First-principles data

## scheelite-type strontium chromate, holes
HSE06 with spin–orbit coupling results
highest power factor over relaxation time (300 K): 16 ×10¹⁰ W/(m K² s)
highest power factor over relaxation time (600 K): 25 ×10¹⁰ W/(m K² s)
highest power factor over relaxation time (900 K): 28 ×10¹⁰ W/(m K² s)